First-principles data

Q: What does r²SCAN give for Al4BaMn (Pmma, orthorhombic)?
A: The unit-cell volume (Z = 2) is 260.6 Å³ and the volume per atom is 21.72 Å³.